c-zirconium(IV) nitride [I4̄3d], vacant N site / DD-RSH-CAM (remark: further charges may be stable) / transition level ε(+3/+2) measured from the VBM 0.58 eV / transition level ε(+3/+2) measured down from the CBM 0.87 eV / transition level ε(+2/+1) measured from the VBM 0.80 eV / transition level ε(+2/+1) measured down from the CBM 0.65 eV / transition level ε(+1/0) measured from the VBM 1.44 eV / transition level ε(+1/0) measured down from the CBM 0.00 eV
monoclinic barium magnesium disilicate, Mg-site Al / r²SCAN with HSE06 band edges / transition level ε(+1/0) measured from the VBM 5.70 eV / transition level ε(+1/0) measured down from the CBM 0.55 eV
rhombohedral boron carbide, C-site Si, at (0, 0, 0), Wyckoff 3a / hybrid DFT (HSE06) / transition level ε(+1/0) measured from the VBM 0.68 eV / transition level ε(+1/0) measured down from the CBM 1.85 eV
orthorhombic Ca₃B₂N₄ [Pnnm], Ca-site Pm, at (0, 0, 0), Wyckoff 2a / r²SCAN with HSE06 band edges (remark: further charges may be stable; 4f levels left out) / transition level ε(+1/0) measured from the VBM 3.04 eV / transition level ε(+1/0) measured down from the CBM 0.53 eV
orthorhombic Th₂O(PO₄)₂ (dithorium oxide phosphate) [Cmce], O-site C, Wyckoff position 16g (0.17, 0.18, 0.42) / r²SCAN with HSE06 band edges (remark: further charges may be stable) / transition level ε(+4/+2) measured from the VBM 1.79 eV / transition level ε(+4/+2) measured down from the CBM 5.16 eV / transition level ε(+2/+1) measured from the VBM 2.68 eV / transition level ε(+2/+1) measured down from the CBM 4.27 eV / transition level ε(+1/0) measured from the VBM 3.36 eV / transition level ε(+1/0) measured down from the CBM 3.59 eV
cubic Si(CN₂)₂ (silicon dicarbodiimide) [Pn3̄m], vacant N site / hybrid DFT (HSE06) (remark: The perfect crystal gains by a distortion that a defect or a carrier set off in another calculation, so it is probably unstable at 0 K, and these numbers are for the undistorted form; From another starting structure this defect rearranged the whole cell, so a lower form exists, its energies are upper limits, and its levels may be wrong) / transition level ε(+1/0) measured from the VBM 3.01 eV / transition level ε(+1/0) measured down from the CBM 2.57 eV / transition level ε(0/−1) measured from the VBM 4.00 eV / transition level ε(0/−1) measured down from the CBM 1.58 eV
monoclinic Zn₂Sn₂As₃N [C2], As-site O, at (0, 0.73, 0), Wyckoff 2a / r²SCAN with HSE06 band edges / transition level ε(+1/0) measured from the VBM 0.28 eV / transition level ε(+1/0) measured down from the CBM 0.00 eV
cubic Ga₃AlSb₄ [P4̄3m], interstitial Ga / hybrid DFT (HSE06) (remark: further charges may be stable) / transition level ε(+1/0) measured from the VBM 1.05 eV / transition level ε(+1/0) measured down from the CBM 0.01 eV
orthorhombic ZnAlON [Pmc2₁], Al-site Si / hybrid DFT (HSE06) / transition level ε(+1/0) measured from the VBM 3.40 eV / transition level ε(+1/0) measured down from the CBM 0.05 eV
cubic In₇AlAs₈ [F4̄3m], As-on-Al antisite defect / DD-RSH-CAM (remark: further charges may be stable) / transition level ε(+2/+1) measured from the VBM 0.24 eV / transition level ε(+2/+1) measured down from the CBM 0.54 eV / transition level ε(+1/0) measured from the VBM 0.54 eV / transition level ε(+1/0) measured down from the CBM 0.25 eV
monoclinic LaSiP₃ [P2₁/c], interstitial H / DD-RSH-CAM / transition level ε(+1/−1) measured from the VBM 0.95 eV / transition level ε(+1/−1) measured down from the CBM 0.26 eV
C7H6Cl2N4 [P21/c], S on Cl's site, site 4e at 0.39 0.1 0.78 / r²SCAN+rVV10 with HSE06 band edges / transition level ε(+1/0) measured from the VBM 0.61 eV / transition level ε(+1/0) measured down from the CBM 3.04 eV / transition level ε(0/−1) measured from the VBM 2.19 eV / transition level ε(0/−1) measured down from the CBM 1.46 eV
rhombohedral Ag₂Ta₄O₁₁ [R3̄c], Ag-site Sm / r²SCAN with HSE06 band edges (remark: further charges may be stable; 4f levels left out) / transition level ε(+2/+1) measured from the VBM 4.12 eV / transition level ε(+2/+1) measured down from the CBM 0.00 eV / transition level ε(+1/0) measured from the VBM 4.13 eV / transition level ε(+1/0) measured down from the CBM 0.00 eV
amorphous ZrO2, Ce on Zr's site, mean over sites / hybrid DFT (HSE06) (remark: this method failed its lab check; a learned potential made the glass) / transition level ε(0/−1) measured from the VBM 3.05 eV / transition level ε(0/−1) measured down from the CBM 2.16 eV
Na8Ga2O7 [P21/c], interstitial Na / DD-RSH-CAM / transition level ε(+1/0) measured from the VBM 6.23 eV / transition level ε(+1/0) measured down from the CBM 0.07 eV
thortveitite-type indium disilicate, vacant In site / hybrid DFT (HSE06) / transition level ε(−2/−3) measured from the VBM 2.38 eV / transition level ε(−2/−3) measured down from the CBM 2.34 eV